Calculations on calcium-ferrite-type CaGa$_2$O$_4$ with r2SCAN0 yield a conventional cell volume of 281.4 Å³, a number of atoms in the cell of 28 and a volume per atom of 10.05 Å³.

Calculations on Hf$_2$Mn$_3$Fe [R$\bar{3}$m] with DFT-r2SCAN yield a unit cell volume (hexagonal axes, Z = 3) of 274.3 Å³.

With DFT-PBE, we obtain for MnGa$_4$ [Im$\bar{3}$m] a unit cell volume (10 atoms) of 176.2 Å³ and a volume per atom of 17.62 Å³.

With DFT-HSE06, we obtain for Ba4Pt2AuZn [P-6m2] a unit cell volume (8 atoms) of 319.1 Å³ and a volume per atom of 39.89 Å³.

With PET-OMAD-S (machine-learned potential), we obtain for Al$_6$N$_4$PAs [P3m1] a conventional cell volume of 160.6 Å³, a number of formula units Z of 1 and a volume per atom of 13.38 Å³.

Calculations on LiAgAu$_2$Ti$_2$O$_6$ [C2/m] with DFT-r2SCAN yield a unit cell volume (Z = 2) of 292.6 Å³.

Calculations on Ag$_3$Zn$_4$Ga [P$\bar{6}$m2] with DFT-r2SCAN yield a unit cell volume (Z = 1) of 125.0 Å³.

Calculations on CoGaSb2 [Cm, No. 8] with r2SCAN+rVV10 yield a cell volume V (Z = 12) of 994.1 Å³.

With M06-SX, we obtain for TaSb [P2$_1$3] a cell volume V of 157.4 Å³, a number of formula units Z of 4 and a volume per atom of 19.68 Å³.

With DFT-PBEsol, we obtain for LaNbGe3 [P63/mmc] a unit cell volume (10 atoms) of 202.1 Å³ and a volume per atom of 20.21 Å³.

With r2SCAN+rVV10, we obtain for BaSm$_2$O$_4$ [Pnma] a unit cell volume of 457.8 Å³, a number of atoms in the cell of 28 and a volume per atom of 16.35 Å³.

Calculations on NH$_4$FeCl$_4$ [I4$_1$/a] with r2SCAN+rVV10 yield a unit cell volume (40 atoms) of 697.2 Å³.

With HSE06+D3(BJ), we obtain for ZrSnPtS$_6$ [P3m1] a unit-cell volume of 180.9 Å³ and a number of atoms in the cell of 9.

Calculations on RbAg [Fm-3m] with r2SCAN+rVV10 yield a unit cell volume (8 atoms) of 360.1 Å³.

With PET-OMat-S (machine-learned potential), we obtain for PdNi$_3$Si$_8$ [Cmmm] a volume of the unit cell of 337.4 Å³, a number of formula units Z of 2 and a volume per atom of 14.06 Å³.

Calculations on Mn$_2$CdGe [I4mm] with DFT-r2SCAN (remark: doubtful: the cells may be in different spin or electronic states, so their differences needn't come from the stated change) yield a unit cell volume of 118.3 Å³ and a number of formula units Z of 2.

Calculations on Ba$_8$LaYS$_{10}$ [P4] with DFT-r2SCAN yield a unit cell volume (Z = 1) of 613.4 Å³.

With DFT-PBEsol, we obtain for Lu$_5$ScRu$_4$Al$_2$ [I4/mmm] a conventional cell volume of 447.5 Å³ and a number of formula units Z of 2.

With DFT-HSE06, we obtain for BeAlAsTe [Pca2$_1$] a unit cell volume (Z = 4) of 362.2 Å³ and a volume per atom of 22.64 Å³.

With r2SCAN+rVV10, we obtain for Cs$_2$NaBr$_3$ [Pmmm] a unit cell volume of 452.6 Å³ and a number of formula units Z of 2.

With DFT-r2SCAN, we obtain for CaY$_2$TiO$_6$ [Cmcm] a unit-cell volume (Z = 4) of 526.8 Å³ and a volume per atom of 13.17 Å³.

With DFT-r2SCAN, we obtain for W$_2$NiB$_2$ [Immm] a unit cell volume (Z = 2) of 102.3 Å³ and a volume per atom of 10.23 Å³.

With DFT-HSE06, we obtain for MgCd$_3$S$_2$Se$_2$ [R3m] a unit cell volume (hexagonal axes, 24 atoms) of 503.5 Å³.

Calculations on LiSr$_4$Nb$_3$O$_{12}$ [Im$\bar{3}$m] with mBEEF yield a unit cell volume (Z = 2) of 523.3 Å³.